First-principles data

Within MACE-MPA-0 (machine-learned potential), orthorhombic Au4CaBaSi4 (space group Cmmm, #65) is found to have a unit cell volume of 413.8 Å³ and a number of formula units Z of 2.
monoclinic AuPbCl3 (space group P21/c, #14) was studied in r2SCAN+rVV10, where its unit cell volume equals 507.6 Å³, its number of formula units Z equals 4 and its volume per atom equals 25.38 Å³.
Sc4MgRu3 (space group P4/mmm) was studied in r2SCAN meta-GGA, where its unit cell volume equals 145.8 Å³ and its number of atoms in the cell equals 8.
Within MACE-MPA-0+D3(BJ) (machine-learned potential), alpha-potassium hydrogen difluoride is found to have a unit cell volume (16 atoms) of 222.2 Å³.
Cu3As (space group Pm-3m) was studied in HSE06 hybrid DFT, where its unit cell volume equals 96.92 Å³ and its number of formula units Z equals 1.
Within HISS, orthorhombic Al2In2AsBi3 (space group Pmm2, #25) is found to have a unit cell volume of 254.7 Å³ and a number of formula units Z of 1.
Within r2SCAN+rVV10, monoclinic Bi8K2Se13 (space group C2/m, #12) is found to have a unit cell volume (46 atoms) of 1375 Å³.
Within DFT (PBE), orthorhombic WNBr (space group Cmmm, #65) is found to have a unit cell volume of 200.4 Å³ and a number of formula units Z of 4.
monoclinic In2Au3Ag2 (space group C2/m, #12) was studied in r2SCAN meta-GGA, where its unit cell volume (14 atoms) equals 261.4 Å³.
Within rev-vdW-DF2, tetragonal PdRb2F5 (space group P4/mmm, #123) is found to have a unit cell volume of 157.1 Å³ and a number of formula units Z of 1.
cubic MoLaMgRbO6 (space group F-43m, #216) was studied in vdW-DF-cx, where its unit cell volume equals 501.7 Å³, its number of atoms in the cell equals 40 and its volume per atom equals 12.54 Å³.
rock-salt rubidium iodide was studied in DFT-LDA, where its unit cell volume (8 atoms) equals 360.6 Å³ and its volume per atom equals 45.07 Å³.
Within r2SCAN+rVV10, monoclinic C9H4BrN3S2 (space group P21/c, #14) is found to have a unit cell volume (76 atoms) of 971.3 Å³.
CuAu2Te4 (space group C2/m) was studied in DFT (PBEsol), where its unit cell volume equals 329.5 Å³, its number of atoms in the cell equals 14 and its volume per atom equals 23.54 Å³.
trigonal Al2AsSb (space group P3m1, #156) was studied in LDA+SOC, where its unit cell volume equals 102.1 Å³ and its number of formula units Z equals 1.
Pt (platinum) was studied in DFT (PBEsol), where its unit cell volume (4 atoms) equals 60.07 Å³ and its volume per atom equals 15.02 Å³.
Within r2SCAN+rVV10, orthorhombic MoHfO5 (space group Pnma, #62) is found to have a unit cell volume of 528.4 Å³, a number of formula units Z of 4 and a volume per atom of 18.87 Å³.
orthorhombic Al3In2Ni10 (space group Pnnm, #58) was studied in DFT (PBE), where its unit cell volume equals 376.2 Å³ and its number of formula units Z equals 2.
tetragonal Bi3Ba6N2 (space group I4/mmm, #139) was studied in PET-MAD-S 1.6 (machine-learned potential), where its unit cell volume (22 atoms) equals 826.1 Å³.
CoNiAu2Sn8 (space group Cmmm) was studied in DFT (PBEsol), where its unit cell volume (24 atoms) equals 529.8 Å³.
tetragonal Bi2IrCoHf2 (space group I-42d, #122) was studied in r2SCAN+rVV10, where its unit cell volume equals 493.4 Å³ and its number of formula units Z equals 4.
Within r2SCAN meta-GGA, Th2SnN2S2 (space group R-3m) is found to have a unit cell volume (hexagonal axes, Z = 3) of 440.8 Å³.
triclinic V24Al7SbO72 (space group P-1, #2) was studied in r2SCAN meta-GGA, where its unit cell volume equals 1539 Å³, its number of formula units Z equals 1 and its volume per atom equals 14.80 Å³.
rhombohedral GaS (gallium(II) sulfide) (space group R-3m, #166) was studied in DFT-LDA, where its unit cell volume (hexagonal axes, 12 atoms) equals 250.4 Å³.
Within DFT (PBEsol), monoclinic AlGa4P4Sb (space group Cm, #8) is found to have a unit cell volume (20 atoms) of 434.7 Å³.
Within PBE0, Ba2Sc2O5 (space group Ima2) is found to have a unit cell volume (36 atoms) of 583.9 Å³.
Within r2SCAN meta-GGA, K3MnO3 (space group P21/c) is found to have a unit cell volume of 501.8 Å³ and a number of formula units Z of 4.
cubic MoSe2 (molybdenum diselenide) (space group Pa-3, #205) was studied in DFT (PBEsol), where its unit cell volume equals 236.9 Å³ and its number of formula units Z equals 4.
tetragonal IrRhBa2Sb2 (space group P-4m2, #115) was studied in r2SCAN+rVV10, where its unit cell volume (Z = 1) equals 164.2 Å³.
Within r2SCAN+U, Mn3O5 (space group P-1) is found to have a unit cell volume (32 atoms) of 343.4 Å³.
Within PET-OMAD-S (machine-learned potential), tetragonal Hg2SrPAs (space group P4mm, #99) is found to have a unit cell volume of 136.8 Å³ and a number of formula units Z of 1.
Within PET-OMat-S (machine-learned potential), tetragonal GdTeSe2O (space group P4/nmm, #129) is found to have a unit cell volume (10 atoms) of 229.9 Å³.